DFT results

At the r²SCAN+rVV10 with HSE06 band edges level, interstitial Al in InAl4Sb5 in Imm2 (in the growth that favours it most) shows a formation energy E_f of the defect with charge +2 for a Fermi level at the top of the valence band of 1.58 eV and a formation energy E_f of the defect with charge 0 for a Fermi level at the top of the valence band of 3.39 eV.
At the r2SCAN meta-GGA level, La3Ir2Pd2Si4 in Immm shows an ε1 at 633 nm of 2.7 and an imaginary relative permittivity (2nk) at 633 nm of 13.